Simulation summary

According to r2SCAN, Al3Ni2Ce (P6/mmm) has an elastic constant (C11) of 202 GPa, an elastic constant (C12) of 60.4 GPa, an elastic constant (C13) of 70.7 GPa, an elastic constant (C33) of 231 GPa and an elastic constant (C44) of 87.4 GPa.

At the r2SCAN level, Fe2Ba2OSe2F2 (I4/mmm) shows a hole mass (in the ab plane) of 4.4 m_e.

According to r2SCAN+U, CoSb2O6 (cobalt(II) antimonate) (P-31m) (absolute temperature 300 K) has a cubic forces at classical thermal displacements percent of harmonic of 12, a four phonon percent of heat carrying phonons scattering of 5 and a tunnelling percent of conductivity of 2.

According to r2SCAN+U, PbFe2V2O8F2 (C2/m) has an energy above hull of 22 meV/atom, a density of 4.87 g/cm³ and a formation energy with spin-orbit coupling of -2.124 eV/atom.

According to r2SCAN with HSE06 band edges, nickel germanide/gallium phosphide (001) (remark: this method failed a lab check: a barrier's change between two contacts on one III–V crystal; this method failed a lab check: a barrier's change between two nitrides or other such compounds on Si or Ge) has an electron barrier of 1.30 eV and a hole barrier of 0.93 eV.

At the HSE06 level, TmNa2SbSe4 (P2/m) (remark: 4f levels left out) shows a calculated least direct gap of 1.92 eV, a calculated band gap with spin-orbit coupling of 1.70 eV and a calculated least direct gap with spin-orbit coupling of 1.85 eV.

According to r2SCAN, AuCu3Pd4 (Pmma) has a colour CIELAB (L*) of 82, a colour CIELAB (a*) of 0.00, a colour CIELAB (b*) of 4 and a colour CIELAB (C*) of 4.

According to r2SCAN+rVV10, Na8Au2Te5Br2Cl28 (P-1) has a formation energy of -1.19 eV per atom.

According to r2SCAN, Sc6SiS5(10-1) (C2/m) (Sc6SiS5 termination above Sc6SiS5) has an outer atoms move out from slab middle (S) of 0.08 Å and an outer atoms move out from slab middle (Si) of 0.25 Å.

At the r2SCAN+rVV10 with HSE06 band edges level, Cmcm Ca3VN3(010) on P41212 SiO2(101) shows a valence offset (film less substrate) of 4.70 eV and a conduction offset (film less substrate) of -0.95 eV.

At the r2SCAN level, PdSr3P4 (Immm) shows an interband ε2 (0.5 eV) of 7.1, an interband ε2 (0.75 eV) of 3.5, an interband ε2 (1 eV) of 3.2, an interband ε2 (1.25 eV) of 8.0, an interband ε2 (1.5 eV) of 16 and an interband ε2 (2 eV) of 4.0.

According to r2SCAN, Zn8RhCa3 (R3m) has a mean Bader charge (Ca) of 1.29 e, a mean Bader charge (Rh) of -0.77 e and a mean Bader charge (Zn) of -0.39 e.

At the r2SCAN+rVV10 level, melt-quenched amorphous Si-Al-Hf-O (cation ratio Si:Al:Hf = 45:42:13) (remark: a learned potential made the glass; this method failed its lab check; its conductivities tend to be low) shows a Allen-Feldman thermal conductivity (600 K) of 1.04 W/(m K).

According to r2SCAN, Cu4PdMn (C2/m) (remark: metallic, and in good metals electrons carry most of the heat) has a bulk over shear modulus of 2.79, a longitudinal sound speed of 4.95 km/s, a transverse sound speed of 2.44 km/s, a mean sound speed of 2.73 km/s, a Debye temperature of 350 K and a minimum lattice thermal conductivity of 1.0 W/(m K).

According to r2SCAN, AgSr5Ba (P21/m) has a mean Bader charge (Ba) of 0.18 e, a mean Bader charge (Sr) of 0.51 e and a mean Bader charge (Ag) of -2.18 e.

According to r2SCAN+U, AlMnCoO4 (P4122) has an electron density of states mass of 5.8 m_e, an effective density of conduction states at 300 K of 3.5e+20 per cm³, a distance to the next conduction band of its spin of 0.00 eV, a hole mass of 6.0 m_e, a hole density of states mass of 5.3 m_e and an effective density of valence states at 300 K of 3.1e+20 per cm³.

At the r2SCAN level, B2 PdZr (Pm-3m) shows a calculated band gap of 0.00 eV.

At the r2SCAN level, Hf3SiC2(20-21) (P63/mmc) shows a surface energy of 2.21 J/m².

According to r2SCAN, Bi2Si3O9 (P63/m) has a highest mode slope of 6.6 cm-1/GPa, a highest mode Gruneisen parameter of 0.35, a least Gruneisen parameter of modes from 50 cm-1 of -0.4 and a bulk modulus of 57 GPa.

According to r2SCAN, NbPdCa2O6 (P21/m) (absolute temperature 300 K) has a cubic forces at classical thermal displacements percent of harmonic of 16, a four phonon percent of heat carrying phonons scattering of 9 and a tunnelling percent of conductivity of 12.

At the r2SCAN level, Sr3Pt2Ga4 (C2/m) shows an interband ε2 (0.5 eV) of 43, an interband ε2 (0.75 eV) of 34, an interband ε2 (1 eV) of 27, an interband ε2 (1.25 eV) of 25, an interband ε2 (1.5 eV) of 21 and an interband ε2 (2 eV) of 15.

According to r2SCAN+U shifted to the HSE06 gap, MnCo3Li4O8 (P-1) has an onset of direct absorption at 1 per μm of 3.01 eV, a calculated onset above band gap of 0.19 eV, an onset of direct absorption at 10 per μm of 4.64 eV, a direct absorption at 589 nm of 0.00 per μm and an efficiency of an ideal solar cell 0.5 μm thick by direct absorption of 3.9 %.

At the r2SCAN level, Ir4MnTi5 (P4/mmm) shows a states at Fermi level with spin-orbit coupling of 0.49 per eV per atom and a cohesive energy with spin-orbit coupling of 6.01 eV/atom.

According to r2SCAN, InRhTi (P4/mmm) has a mean interband ε2 from 800 to 2500 nm of 39.

According to HSE06, TaZr2C2 (C2/c) has a density of states within about 0.2 eV of the Fermi level of 0.282 states/eV per atom.

At the r2SCAN+rVV10 level, C19H20O4 (P1) shows an electron density of states mass of 16 m_e, an effective density of conduction states at 300 K of 1.6e+21 per cm³, a distance to the next conduction band of 0.05 eV, a hole mass of 11 m_e, a hole density of states mass of 10 m_e and an effective density of valence states at 300 K of 8.3e+20 per cm³.

At the r2SCAN + spin-orbit coupling level, Bi4GeS7 (Cm) (remark: The undoped crystal's own electrons and holes change the coefficient by 10 μV/K or more up to 10¹⁹ per cm³ at 600 K and up to 10²⁰ at 900 K, and the second set's often at heavier doping and lower temperature too. Those values, of which some even have their sign reversed, hang on the gap, and on giving electrons and holes the same relaxation time. r2SCAN usually makes a gap too narrow. HSE06 gives these bands a gap of 0.56 eV) shows a undoped conductivity over relaxation time (third, 300 K) of 0.0012 ×10¹⁸ per Ω m s, a undoped conductivity over relaxation time (third, 600 K) of 0.080 ×10¹⁸ per Ω m s and a undoped conductivity over relaxation time (third, 900 K) of 0.36 ×10¹⁸ per Ω m s.

According to r2SCAN, against HSE06's band edges, As on Se's site in LiPb3SiSe4Br3 (P63) has a defect's classical barrier to capture of 1.80 eV.

According to r2SCAN, Al2TaTi3C2 (P3m1) has a volume of 13.9 Å³ per atom.

According to r2SCAN with HSE06 band edges, the Nb self-interstitial (Nb_i) in BaNb2O6 (barium metaniobate) (Pbam) (remark: further charges may be stable) has a unpaired electrons (charge +5) of 0.00, a unpaired electrons (charge +3) of 0.00, a unpaired electrons (charge +2) of 1 and a unpaired electrons (charge +1) of 0.00.

At the GW (G0W0@r2SCAN) level, Cu2Al2Se3S (C2) shows a quasiparticle weight at valence top of 0.72 and a quasiparticle weight at conduction bottom of 0.80.

At the r2SCAN+rVV10 level, TiIn3Y3Te8 (R-3m) shows a magnetic moment of 0.01 μB per atom.